HSE06+BSE run on MgYScHfO6 (R3) finished: E_b^exc of the direct-exciton ground state = 1.040 eV, optical gap (lowest bright exciton) = 5.344 eV, refractive index at 589 nm including excitonic effects = 2.087
DFT (r2SCAN) run on Y3Ru2Tl (P4/mmm) finished: computed E_gap with SO coupling = 0.00 eV